compound & space group & functional & estimated depth of Ce³⁺'s 5d level below the conduction band [eV] \\
\hline
Al4Gd2CaSiO12 & No. 142 & r2SCAN+U, at the ground state's structure & 0.55 \\
LaLu(BO3)2 & R-3 & r2SCAN+U, at the ground state's structure & 0.89 \\
CaAlSiN3 (CASN) & No. 9 & r2SCAN+U, at the ground state's structure & 1.00 \\
BaSrOCl2 & C2/m & r2SCAN+U, at the ground state's structure & 0.87 \\
Li2SrSiO4 (lithium strontium orthosilicate) & No. 40 & r2SCAN+U, at the ground state's structure & 1.15 \\
tetragonal barium tungstate & - & r2SCAN+U, at the ground state's structure & 0.86 \\